Simulation summary

Task: estimate the DFT (PBE) result for Mn2FeNi9 (P4/mmm).
Answer: net moment 15.10 μB/formula unit

Q: What does DFT (PBEsol) give for Zn2CoNi (C2/m, No. 12) (remark: another spin order may be lower)?
A: The net moment is 1.39 μB/formula unit.

Q: What does r2SCAN meta-GGA give for EuCuP (P6_3/mmc, No. 194)?
A: The net moment is 7.01 μB/formula unit.

Task: estimate the r2SCAN+U+rVV10 result for Cs2MoCl6 (Fm-3m) (remark: the magnetic order is undecided).
Answer: net moment 2.00 μB/formula unit

Task: estimate the r2SCAN meta-GGA result for BaMn2PbGe (Cmcm, No. 63) (remark: not the ground state).
Answer: net moment 8.00 μB/formula unit

Task: estimate the BLYP result for Fe5InAl4 (P4/mmm, No. 123) (remark: another spin order may be lower).
Answer: net moment 5.01 μB/formula unit

Task: estimate the B3LYP result for KAu31S16 (R-3m).
Answer: net moment 0.00 μB/formula unit

Task: estimate the DFT (PBE) result for NiAs-type ZrTe (P63/mmc).
Answer: net moment 0.00 μB/formula unit

Q: What does r2SCAN+rVV10 give for BeZnGe2As4 (I-42m)?
A: The net moment is 0.00 μB/formula unit.

Task: estimate the r2SCAN meta-GGA result for Fe4Ni (R-3m, No. 166).
Answer: net moment 12.00 μB/formula unit

Task: estimate the r2SCAN+rVV10 result for NiSi (Pmmn, No. 59).
Answer: net moment 0.00 μB/formula unit

Q: What does PBEsol+D3(BJ) give for Cu2Br3Cl (Pm, No. 6)?
A: The net moment is 0.36 μB/formula unit.